Simulation summary

We ran r2SCAN + spin-orbit coupling on Hg2Ge2As3P (C2) (remark: The undoped crystal's own electrons and holes change the coefficient by 10 μV/K or more up to 10¹⁹ per cm³ at 300 K, up to 10¹⁹ at 600 K and up to 10²⁰ at 900 K, and the second set's often at heavier doping and lower temperature too. Those values, of which some even have their sign reversed, hang on the gap, and on giving electrons and holes the same relaxation time. r2SCAN usually makes a gap too narrow. HSE06 gives these bands a gap of 0.04 eV) and found that its undoped Seebeck coefficient (third, 300 K) is -11 μV/K, its undoped Seebeck coefficient (third, 600 K) is -26 μV/K and its undoped Seebeck coefficient (third, 900 K) is -42 μV/K.

We ran r2SCAN+rVV10 on InGaCl3 (P2_1/c) and found that its quadrupole coupling size (Ga) is 40.1 MHz and its highest NQR line (Ga) is 20.2 MHz.

When interstitial H in rock-salt CaS (Fm-3m) (in the growth that favours it most) is calculated with r2SCAN with HSE06 band edges, the formation energy with Fermi level in mid gap is 1.94 eV.

When H in an interstitial position (H_i) in Ti3O3N2 (Cm) (growth conditions most conducive to defect formation) is calculated with r2SCAN with HSE06 band edges, the formation energy with Fermi level at valence band top (charge +1) is -1.34 eV and the formation energy with Fermi level at valence band top (charge -1) is 4.53 eV.